DFT results

DFT-PBEsol predicts that tetragonal Zn3Au4Mn (P4/mmm, tetragonal) (remark: not the ground state) has a magnetic moment of 3.98 μB per formula unit.
DFT-PBEsol predicts that orthorhombic Fe2MnGd2 (Immm, orthorhombic) (remark: another spin order may be lower) has a magnetic moment of 13.00 μB per formula unit.
DFT-HSE06 predicts that orthorhombic Ni5Co2Fe (Cmmm, orthorhombic) (remark: another spin order may be lower) has a magnetic moment of 10.61 μB per formula unit.
r2SCAN+rVV10 gives cubic MnK2H6 (Fm-3m, cubic) (remark: other calculations of this phase find no net moment) a magnetic moment of 3.00 μB per formula unit.